Computed values

We ran SevenNet-0 (machine-learned potential) on Ir1 Li1 O6 Rb2 (Fm-3m) and found that its unit cell volume (Z = 4) is 579.6 Å³.
We ran SevenNet-0 (machine-learned potential) on Fe7Pd (Im-3m) and found that its unit cell volume is 193.2 Å³ and its number of atoms in the cell is 16.
We ran GFN1-xTB (tight binding) on As5 In6 P1 (C222) and found that its unit cell volume (Z = 2) is 667.7 Å³ and its volume per atom is 27.82 Å³.
When In4GaSb5 (I-4m2) is calculated with DFT (PBE), the unit cell volume is 703.8 Å³ and the number of atoms in the cell is 20.
When As4 Cd1 Ga2 Sn1 (I-42m) is calculated with r2SCAN meta-GGA, the unit cell volume is 407.0 Å³, the number of formula units Z is 2 and the volume per atom is 25.44 Å³.
We ran r2SCAN meta-GGA on La2 Mn3 P4 Rh1 (P-4m2) and found that its unit cell volume is 182.7 Å³, its number of formula units Z is 1 and its volume per atom is 18.27 Å³.
When Ac2 Li1 Nb1 O6 (P21/c) is calculated with r2SCAN meta-GGA, the unit cell volume is 268.6 Å³ and the number of formula units Z is 2.
We ran HSE06 hybrid DFT on CuAl3As2Se2 (P-4m2) and found that its unit cell volume (8 atoms) is 179.5 Å³.